Computed values

Within r²SCAN, MgZn3S4 [P-43m] is found to have a V$_{zz}$(Mg) of 0.00 ×10²¹ V/m², a V$_{zz}$(Zn) of -0.88 ×10²¹ V/m², an EFG asymmetry parameter η at the Zn site of 0.00, a modulus of the zinc nuclear quadrupole coupling e²Qq/h of 2.59 MHz, a highest Zn NQR frequency of 0.778 MHz and a V$_{zz}$(S) of -4.61 ×10²¹ V/m². orthorhombic Pt$_6$Pd$_5$Mn [Immm] was studied in r²SCAN, where its single-crystal elastic constant C44 equals 75.5 GPa, its single-crystal elastic constant C55 equals 106 GPa and its single-crystal elastic constant C66 equals 79.0 GPa. Within DD-RSH-CAM, Si incorporated on the Ga sublattice (Si$_{Ga}$) in rhombohedral Ga$_2$MgSe$_2$S$_2$ [R$\bar{3}$m] (remark: further charges may be stable) is found to have a charge-state transition level (+1/-1) referenced to the VBM of 2.70 eV and a charge-state transition level (+1/-1) under the CBM of 0.29 eV. The (0001) surface of Cu5Sb4Te5 [R3m] was studied in r²SCAN, where its r²SCAN adsorption energy of F equals -0.16 eV. Hf2VS5Te [P3m1] was studied in LDA, where its net magnetization equals 0.12 μ_B/atom. Within r²SCAN, monoclinic AlGa$_3$Mg$_3$ [C2/m] is found to have a V$_{zz}$(Al) of 0.93 ×10²¹ V/m², an EFG asymmetry parameter η at the Al site of 0.88, a modulus of the aluminum nuclear quadrupole coupling e²Qq/h of 3.29 MHz and a highest Al NQR frequency of 0.889 MHz. tetragonal V$_3$B$_2$(100) deposited on wurtzite-stannite Cu$_2$MgSiSe$_4$(110) was studied in r2SCAN+rVV10 with HSE06 band edges (remark: this method failed a lab check: a barrier's change between two metals on one substrate), where its Schottky barrier height for electrons equals 1.06 eV and its Schottky barrier height for holes equals 1.05 eV. orthorhombic PdSrBaF$_6$ [Aea2] was studied in r²SCAN, where its K$_0$ equals 66 GPa. trigonal MoW$_2$GeC$_4$ [P3m1] (-1% equibiaxial strain in (11$\bar{2}$0)) was studied in HSE03, where its computed band gap equals 0.00 eV. rhombohedral AlIn$_6$Sb$_3$As$_4$ [R3m] was studied in r²SCAN (remark: doubtful), where its density of states within about 0.4 eV of the Fermi energy equals 0.466 states/eV per atom. Electrons in Ag2GaAlS4 [I-4] was studied in HSE06 + spin-orbit coupling, where its thermopower at 600 K for a doping level of 1e+18 cm⁻³ equals -391 μV/K, its thermopower at 600 K for a doping level of 1e+19 cm⁻³ equals -202 μV/K and its thermopower at 600 K for a doping level of 1e+20 cm⁻³ equals -66 μV/K. monoclinic CuTlRbCl$_4$ [P2$_1$/m] was studied in r2SCAN+U+rVV10, where its hull distance equals 54 meV atom⁻¹, its crystallographic density D$_x$ equals 4.14 g/cc and its spin-orbit-corrected formation energy per atom equals -1.240 eV atom⁻¹. rhombohedral WNi$_2$ZnO$_6$ [R3] was studied in r2SCAN+U and HSE06, where its frequency of the strongest IR mode equals 668 cm-1, its maximum IR mode intensity equals 1925 km/mol, its summed IR intensity ΣI_IR equals 8301 km/mol and its highest polar LO phonon frequency equals 831 cm-1. trigonal PdCoBiO$_6$ [P$\bar{3}$1c] was studied in r2SCAN+U, where its reflectance at 450 nm equals 29 %, its reflectance at 550 nm equals 25 %, its reflectance at 633 nm equals 23 % and its reflectance at 650 nm equals 26 %. Within r2SCAN+rVV10 with HSE06 band edges, Se vacancy in Mg2Cd3Se5 [I-4m2] (site 2c at 0 0.5 0.25) is found to have a charge-state transition level (+2/0) referenced to the VBM of 1.05 eV and a charge-state transition level (+2/0) under the CBM of 1.21 eV. A neutral missing Cs atom (V$_{Cs}$) in triclinic SnCsS$_3$ [P$\bar{1}$] (μ_Cs at the Cs-rich limit) was studied in r2SCAN+rVV10, where its formation energy E$_f$ equals 4.41 eV.